{"formula": "MgSiAs₂", "sg": "Pna2₁", "xc": "LAK", "total magnetic moment per formula unit [μB]": 0.00}
{"formula": "Hf₅Ge₃", "sg": "P6₃/mcm", "xc": "PBEsol", "total magnetic moment per formula unit [μB]": 0.00}